FePt5Cu2 (I4/mmm, no. 139) by r²SCAN + spin-orbit coupling => spin magnetization 0.54 T
Pbam Ca2SnO4(010) on I4/mcm KN3(112) by r²SCAN+rVV10 => work per unit area to separate the interface into two free surfaces 0.92 J m-2, minimum distance across the interface d_min 2.49 Å, interface dipole potential 0.21 eV
La2CuAl7(100) (P4mm, no. 99), LaAl4 termination above LaCuAl3 and, on the other side, LaCuAl3 termination above LaAl4 by r2SCAN => mean surface energy γ 1.12 J m-2, mean surface stress (fxx + fyy)/2 (tension positive) 1.6 N/m
InSn3Se4 (P4/mmm, no. 123) by r²SCAN+rVV10 => unscreened Drude plasma frequency ħω_p 2.93 eV, lowest of the three principal unscreened plasma energies 2.10 eV, lowest plasmon excitation energy 7.13 eV, percentage of solar radiation absorbed by an opaque slab 44 %, light transmittance τv of a 10 nm layer 14 %, energy width ΔE of the hyperbolic window 0.03 eV
NbS2F2 (P-1, no. 2) by r²SCAN+rVV10 => 11 component of the elastic stiffness tensor in Voigt notation 108 GPa, 12 component of the elastic stiffness tensor in Voigt notation 71.2 GPa, 13 component of the elastic stiffness tensor in Voigt notation 8.9 GPa, 22 component of the elastic stiffness tensor in Voigt notation 176 GPa, 23 component of the elastic stiffness tensor in Voigt notation 13.1 GPa, 33 component of the elastic stiffness tensor in Voigt notation 34.7 GPa
CaAuAl (P2_1/m, no. 11) by r2SCAN => ρλ product along the least favorable axis 41.3 ×10⁻¹⁶ Ω m²
La2GeSe (P4/mmm, no. 123) by r²SCAN+rVV10 => interband ε2 at 0.5 eV 25, interband ε2 at 0.75 eV 24, interband ε2 at 1 eV 20, interband ε2 at 1.25 eV 13, interband ε2 at 1.5 eV 10, interband ε2 at 2 eV 7.6
β-Li2TiO3 (C2/c, no. 15), hole transport by r²SCAN + spin-orbit coupling => Seebeck coefficient α for a doping density of 1e+18/cm³ at 600 K 796 μV K⁻¹, Seebeck coefficient α for a doping density of 1e+19/cm³ at 600 K 598 μV K⁻¹, Seebeck coefficient α for a doping density of 1e+20/cm³ at 600 K 401 μV K⁻¹, Seebeck coefficient α for a doping density of 1e+21/cm³ at 600 K 210 μV K⁻¹
Lu12Y11MoO26(O2)11 (Cm, no. 8) by HSE06 => calculated band gap 2.3 eV
Ba2MgFe2B2P4O18 (P-1, no. 2) by HSE06 => calculated lowest direct bandgap 4.33 eV
V4O5F7 (P1) by r²SCAN+U => electron effective mass at 7° from [110] 2.2 m_0, electron effective mass at 9° from [1−10] 2.5 m_0, electron effective mass perpendicular to the ab plane 14 m_0
scheelite CaWO4 by HSE06 => calculated lowest direct bandgap 5.69 eV, calculated electronic band gap Eg with SOC included 5.65 eV